PbSe (100) (Fm-3m)/BaAl₂Te₄ (100) (P4/nbm) heterojunction
functional: r2SCAN+rVV10 with HSE06 band edges
valence band offset of PbSe with respect to BaAl₂Te₄: 1.17 eV